DFT results

compound  space group  case  theory  c-axis lattice thermal conductivity at 300 K from the Boltzmann transport equation with HSE06 [W/m·K]
monoclinic AgCdGaTe3  No. 8  temperature: 300  HSE06  2.18